compound & space group & theory & result \\
\hline
HfPd$_{6}$Ge & Cmmm & r²SCAN & bare Drude plasma energy 2.90 eV; lowest bare plasma energy over all polarisations 2.71 eV; lowest plasmon excitation energy 10.34 eV; solar-weighted absorptance of an optically thick sample 42 %; luminous transmittance of a 10 nm thick film 16 %; width of the hyperbolic region 0.00 eV \\
Mo2Fe & I4/mcm & r²SCAN & bare Drude plasma energy 3.11 eV; lowest bare plasma energy over all polarisations 2.99 eV; lowest plasmon excitation energy 11.37 eV; solar-weighted absorptance of an optically thick sample 36 %; luminous transmittance of a 10 nm thick film 12 %; width of the hyperbolic region 0.00 eV \\
Sr2MgAl & P4/mmm & r²SCAN & bare Drude plasma energy 4.13 eV; lowest bare plasma energy over all polarisations 3.57 eV; lowest plasmon excitation energy 9.84 eV; −ε$_{1}$/ε$_{2}$ at 633 nm 0.56; solar-weighted absorptance of an optically thick sample 35 %; luminous transmittance of a 10 nm thick film 37 % \\
Zr$_{6}$ZnSn & Pm-3 & r²SCAN & bare Drude plasma energy 3.34 eV; lowest plasmon excitation energy 15.95 eV; −ε$_{1}$/ε$_{2}$ at 633 nm 0.41; solar-weighted absorptance of an optically thick sample 34 %; luminous transmittance of a 10 nm thick film 22 %; average interband contribution to Im(ε) in the 800–2500 nm range 62 \\
Mg$_{9}$In$_{2}$Bi & P4/mmm & r²SCAN & bare Drude plasma energy 6.65 eV; lowest bare plasma energy over all polarisations 5.99 eV; lowest plasmon excitation energy 11.78 eV; −ε$_{1}$/ε$_{2}$ at 633 nm 0.95; solar-weighted absorptance of an optically thick sample 22 %; luminous transmittance of a 10 nm thick film 16 % \\
YbRh & Pm-3m & r²SCAN & bare Drude plasma energy 5.02 eV; lowest plasmon excitation energy 11.57 eV; −ε$_{1}$/ε$_{2}$ at 633 nm 0.48; solar-weighted absorptance of an optically thick sample 38 %; luminous transmittance of a 10 nm thick film 37 %; average interband contribution to Im(ε) in the 800–2500 nm range 29 \\
MgNbB$_{4}$ & Immm & r²SCAN & bare Drude plasma energy 5.27 eV; lowest bare plasma energy over all polarisations 3.97 eV; lowest plasmon excitation energy 22.02 eV; solar-weighted absorptance of an optically thick sample 47 %; luminous transmittance of a 10 nm thick film 30 %; width of the hyperbolic region 0.00 eV \\
FeIr$_{4}$Al$_{5}$ & P4/mmm & r²SCAN & bare Drude plasma energy 4.64 eV; lowest bare plasma energy over all polarisations 3.76 eV; solar-weighted absorptance of an optically thick sample 49 %; luminous transmittance of a 10 nm thick film 31 %; average interband contribution to Im(ε) in the 800–2500 nm range 17 \\
TaWPd$_{6}$ & Pmm2 & r²SCAN & bare Drude plasma energy 3.66 eV; lowest bare plasma energy over all polarisations 2.67 eV; lowest plasmon excitation energy 9.54 eV; solar-weighted absorptance of an optically thick sample 42 %; luminous transmittance of a 10 nm thick film 14 %; width of the hyperbolic region 0.00 eV \\
La$_{2}$YInN & P4/mmm & r2SCAN+rVV10 & bare Drude plasma energy 3.07 eV; lowest plasmon excitation energy 11.22 eV; −ε$_{1}$/ε$_{2}$ at 633 nm 0.09; solar-weighted absorptance of an optically thick sample 48 %; luminous transmittance of a 10 nm thick film 30 %; width of the hyperbolic region 0.00 eV \\
Ca$_{3}$Zn$_{4}$Si$_{4}$ & Immm & r²SCAN & bare Drude plasma energy 3.52 eV; lowest bare plasma energy over all polarisations 1.54 eV; lowest plasmon excitation energy 13.98 eV; solar-weighted absorptance of an optically thick sample 54 %; luminous transmittance of a 10 nm thick film 28 %; width of the hyperbolic region 0.33 eV \\
Y$_{3}$Mg$_{3}$RhCuAl & P-6 & r²SCAN & bare Drude plasma energy 3.23 eV; lowest bare plasma energy over all polarisations 2.54 eV; lowest plasmon excitation energy 12.59 eV; −ε$_{1}$/ε$_{2}$ at 633 nm 0.45; solar-weighted absorptance of an optically thick sample 36 %; luminous transmittance of a 10 nm thick film 27 % \\
LaMgZnGa2 & I-4m2, #119 & r²SCAN & bare Drude plasma energy 4.06 eV; lowest bare plasma energy over all polarisations 3.40 eV; lowest plasmon excitation energy 13.09 eV; solar-weighted absorptance of an optically thick sample 42 %; luminous transmittance of a 10 nm thick film 22 %; width of the hyperbolic region 0.00 eV \\
Mg$_{4}$ZrZn$_{5}$ & P4/mmm & r²SCAN & bare Drude plasma energy 5.34 eV; lowest bare plasma energy over all polarisations 4.10 eV; lowest plasmon excitation energy 13.45 eV; −ε$_{1}$/ε$_{2}$ at 633 nm 0.80; solar-weighted absorptance of an optically thick sample 24 %; luminous transmittance of a 10 nm thick film 18 % \\
Ba$_{3}$Pd$_{4}$In$_{2}$ & C2/m & r²SCAN & bare Drude plasma energy 3.23 eV; lowest bare plasma energy over all polarisations 1.98 eV; lowest plasmon excitation energy 8.75 eV; −ε$_{1}$/ε$_{2}$ at 633 nm 0.34; solar-weighted absorptance of an optically thick sample 43 %; luminous transmittance of a 10 nm thick film 43 % \\
Mg2Rh2AgZn5 & P4/mbm & r²SCAN & bare Drude plasma energy 3.92 eV; lowest bare plasma energy over all polarisations 3.32 eV; lowest plasmon excitation energy 13.49 eV; −ε$_{1}$/ε$_{2}$ at 633 nm 0.75; solar-weighted absorptance of an optically thick sample 34 %; luminous transmittance of a 10 nm thick film 32 % \\
Sr$_{2}$Pd$_{6}$Ge & Fm-3m & r²SCAN & bare Drude plasma energy 2.19 eV; lowest plasmon excitation energy 11.07 eV; solar-weighted absorptance of an optically thick sample 46 %; luminous transmittance of a 10 nm thick film 33 %; average interband contribution to Im(ε) in the 800–2500 nm range 36 \\
TiVC & I-42d & r²SCAN & bare Drude plasma energy 2.85 eV; lowest bare plasma energy over all polarisations 2.51 eV; lowest plasmon excitation energy 15.77 eV; solar-weighted absorptance of an optically thick sample 45 %; luminous transmittance of a 10 nm thick film 24 %; width of the hyperbolic region 0.00 eV \\
Y2Rh6Si & Fm-3m & r²SCAN & bare Drude plasma energy 4.52 eV; lowest plasmon excitation energy 11.62 eV; solar-weighted absorptance of an optically thick sample 41 %; luminous transmittance of a 10 nm thick film 16 %; average interband contribution to Im(ε) in the 800–2500 nm range 27 \\
Mn$_{2}$WGe & I4/mmm & r²SCAN & bare Drude plasma energy 3.32 eV; lowest bare plasma energy over all polarisations 3.23 eV; lowest plasmon excitation energy 20.56 eV; solar-weighted absorptance of an optically thick sample 40 %; luminous transmittance of a 10 nm thick film 18 %; width of the hyperbolic region 0.00 eV \\
La$_{3}$Ni$_{2}$Ag$_{2}$Si$_{4}$ & Immm & r²SCAN & bare Drude plasma energy 3.30 eV; lowest bare plasma energy over all polarisations 2.52 eV; lowest plasmon excitation energy 13.86 eV; solar-weighted absorptance of an optically thick sample 50 %; luminous transmittance of a 10 nm thick film 34 %; width of the hyperbolic region 0.00 eV \\
Ti$_{4}$Ru$_{3}$Rh & Pmmm & r²SCAN & bare Drude plasma energy 4.15 eV; lowest bare plasma energy over all polarisations 3.49 eV; lowest plasmon excitation energy 10.85 eV; solar-weighted absorptance of an optically thick sample 43 %; luminous transmittance of a 10 nm thick film 14 %; width of the hyperbolic region 0.00 eV \\
ScFeRu2C & P4/mmm & r²SCAN & bare Drude plasma energy 2.88 eV; lowest bare plasma energy over all polarisations 2.39 eV; lowest plasmon excitation energy 15.01 eV; solar-weighted absorptance of an optically thick sample 47 %; luminous transmittance of a 10 nm thick film 18 %; width of the hyperbolic region 0.00 eV \\
Sr$_{2}$Zn$_{3}$InGa$_{4}$ & P-4m2 & r²SCAN & bare Drude plasma energy 5.42 eV; lowest bare plasma energy over all polarisations 4.44 eV; lowest plasmon excitation energy 12.16 eV; solar-weighted absorptance of an optically thick sample 39 %; luminous transmittance of a 10 nm thick film 21 %; width of the hyperbolic region 0.00 eV \\